DFT results

Calculations on Zr5Ga6 (#65) with r2SCAN yield a conventional cell volume of 415.4 Å³ and a number of formula units Z of 2.
With MACE-MPA-0 (machine-learned potential), we obtain for Nb6MoRh (#47) a conventional cell volume (8 atoms) of 138.7 Å³.
With r2SCAN+rVV10, we obtain for tetragonal LaOF (P4/nmm) a conventional cell volume of 95.76 Å³ and a number of atoms in the cell of 6.
With PBE, we obtain for Mo6CoAl (#200) a conventional cell volume of 119.6 Å³ and a number of formula units Z of 1.